At the r2SCAN level, CuAl3 (space group P42/n) shows a unit-cell volume of 477.1 Å³ and a number of atoms in the cell of 32.
At the TM level, LaRhP (space group P63/mmc) shows a unit-cell volume of 121.1 Å³ and a number of formula units Z of 2.
According to optPBE-vdW, CuHfSn (space group P4/nmm) has a unit-cell volume of 114.9 Å³, a number of atoms in the cell of 6 and a volume per atom of 19.14 Å³.
According to r2SCAN-L, Fe4HfSi3 (space group P4/mmm) has a unit-cell volume of 91.88 Å³ and a number of atoms in the cell of 8.
At the r2SCAN level, AgFe3Pt4 (space group P4/mmm) shows a unit-cell volume of 115.8 Å³, a number of formula units Z of 1 and a volume per atom of 14.48 Å³.
At the r2SCAN level, LaNiSn3 (space group Cmmm) shows a unit-cell volume (20 atoms) of 488.2 Å³ and a volume per atom of 24.41 Å³.
At the PBEsol level, Ag5CuSn6 (space group R-3) shows a unit-cell volume (hexagonal axes) of 785.1 Å³ and a number of atoms in the cell of 36.
At the HSE06 level, AsFHfO4 (space group C2/m) shows a unit-cell volume of 357.4 Å³, a number of atoms in the cell of 28 and a volume per atom of 12.77 Å³.
According to PBEsol, Mg5SrTe6 (space group C2/m) has a unit-cell volume (24 atoms) of 659.6 Å³.
At the MACE-MPA-0 (machine-learned potential) level, Co2RhTi (space group P4/mmm) shows a unit-cell volume of 50.67 Å³ and a number of formula units Z of 1.
According to PET-OMat-S (machine-learned potential), Sb3Se4 (space group P63/m) has a unit-cell volume of 400.0 Å³ and a number of atoms in the cell of 14.
At the HSEsol level, Ga16Mg7PbSe16Te16 (space group C2) shows a unit-cell volume (112 atoms) of 3192 Å³ and a volume per atom of 28.50 Å³.
At the r2SCAN level, Cu6Ga5Sr3 (space group Immm) shows a unit-cell volume (Z = 2) of 532.8 Å³.
At the OFR2 level, Al4LuTi2 (space group I4/mmm) shows a unit-cell volume of 246.6 Å³ and a number of atoms in the cell of 14.
According to PBEsol, alpha-aluminum hydride has a unit-cell volume (hexagonal axes, Z = 6) of 192.4 Å³.
According to LDA, Ag3AlCo2 (space group P2/m) has a unit-cell volume (6 atoms) of 81.68 Å³ and a volume per atom of 13.61 Å³.
At the r2SCAN level, Fe3PdPt12 (space group P4/mmm) shows a unit-cell volume (Z = 1) of 237.0 Å³.
According to r2SCAN, CoTiNb2S6 (space group P6322) has a unit-cell volume (Z = 2) of 347.0 Å³.
At the r2SCAN level, ordered Hf0.25Ti0.75Se2 (space group P1) shows a unit-cell volume (12 atoms) of 259.7 Å³.
At the r2SCAN+rVV10 level, Cu2MgSSiTe3 (space group Cm) shows a unit-cell volume (Z = 2) of 397.6 Å³.
At the SCAN+rVV10 level, Ba3GaO5 (space group I4/mcm) shows a unit-cell volume (36 atoms) of 608.8 Å³.
According to r2SCAN, Hf5P10U4 (space group P-1) has a unit-cell volume (Z = 1) of 393.5 Å³.
At the r2SCAN level, SSeSn2 (space group R-3m) shows a unit-cell volume (hexagonal axes) of 308.6 Å³ and a number of formula units Z of 3.
According to r2SCAN+rVV10, GaS (space group R-3m) has a unit-cell volume (hexagonal axes) of 259.3 Å³ and a number of formula units Z of 6.
At the BLYP level, ScAlN2 (space group R-3m) shows a unit-cell volume (hexagonal axes) of 124.3 Å³ and a number of formula units Z of 3.
According to PBEsol, CaRh4Sn4Sr (space group Cmmm) has a unit-cell volume (20 atoms) of 433.2 Å³.
According to r2SCAN+D4, silver bismuth tetraiodide (space group P2/c) has a unit-cell volume (Z = 2) of 463.2 Å³.
According to r2SCAN+rVV10, Mn4P4Rb2Sr (space group R-3m) has a unit-cell volume (hexagonal axes) of 862.6 Å³ and a number of formula units Z of 3.
According to LAK, MoTi (space group Pm-3m) has a unit-cell volume (Z = 1) of 33.00 Å³.
According to r2SCAN, LiPtAlSi (space group F-43m) has a unit-cell volume (Z = 4) of 215.0 Å³ and a volume per atom of 13.44 Å³.
At the HSE06 level, ILaN2Th (space group P21/m) shows a unit-cell volume of 260.1 Å³, a number of atoms in the cell of 10 and a volume per atom of 26.01 Å³.
According to r2SCAN, BaBi12Cs5Mg6Mn6 (space group Pmm2) has a unit-cell volume of 2044 Å³ and a number of formula units Z of 2.